First-principles data

At the DFT-PBEsol level, Zr2VN3 (space group C2/m) (remark: another spin order may be lower) shows a total spin moment of 1.21 μB/formula unit.
According to DFT (r2SCAN), Au₃CaSi (space group P4/nmm) has a magnetic moment per formula unit of 0.00 μB.
According to DFT-PBE, ScCsF₄ (space group P4/mmm) has a total spin moment of 0.00 μB per formula unit.
At the hybrid DFT (HSE06) level, VTaAg₂Cs₄S₈ (space group F222) shows a total magnetic moment of 0.00 μB per formula unit.
According to DFT (LDA), HgNiPt₄ (space group P4/mmm) (remark: another spin order may be lower) has a net moment of 1.15 μB/formula unit.
At the DFT (r2SCAN) level, Cr₁₆CoBeCd₆S₃₂ (space group Pmm2) shows a total magnetic moment of 45.00 μB per formula unit.
According to r2SCANh, In5SnSb3Te (space group P1) has a total spin moment of 0.00 μB per formula unit.
At the hybrid DFT (HSE06) level, americium tribromide (space group P6₃/m) (remark: another spin order may be lower) shows a total spin moment of 6.0 μB per formula unit.
At the DFT (r2SCAN) level, Fe₄LiNa₃Se₈ (space group P1) shows a net moment of 0.00 μB per formula unit.
According to revTPSS, NaV2O4 (space group C2/c) (remark: in its own antiferromagnetic order) has a net magnetic moment per formula unit of 0.00 μB.
According to DFT (r2SCAN), Mo₃Er (space group R3̄m) (remark: 4f moments left out) has a net magnetic moment of 0.00 μB per formula unit.
At the r2SCAN+U level, K₂FeSO₄F₂ (space group P2₁/m) shows a total spin moment per formula unit of 0.00 μB.